Simulation summary

[r²SCAN] rhombohedral NaZn₃C₄O₁₂ [R32, rhombohedral]: enthalpy of formation = -1.53 eV per atom